Computed values

At the DFT-HSE06 level, Ag₃WO₃F₃ (space group R3, #146) shows a computed band-gap energy of 3.20 eV.
At the DFT-r2SCAN level, Re₂Mn₄Fe₈Si₄Bi₅ (space group Cmmm, #65) shows a computed band-gap energy of 0.00 eV.
According to DFT-r2SCAN, the potassium thallium neptunium oxide K₂TlNpO₆ (space group Fm-3m, #225) has a computed band-gap energy of 1.14 eV.
According to DFT-HSE06, SrMnPtO6 (space group P312) has a computed band-gap energy of 1.13 eV.
At the DFT-r2SCAN level, the calcium yttrium ruthenium oxide Ca₂YRuO₆ (space group P2₁/c, #14) shows a computed band-gap energy of 1.17 eV.
According to DFT-HSE06, C₁₄H₁₉N₃O₃ (space group P-1, #2) has a computed band-gap energy of 4.26 eV.
At the r2SCAN+rVV10 level, the copper uranium iodide Cu₂UI₈ (space group C2/m, #12) shows a computed band-gap energy of 0.80 eV.
At the DFT-HSE06 level, the mercury oxide HgO₂ (space group Pa-3, #205) (at 15 GPa) shows a computed band-gap energy of 1.19 eV.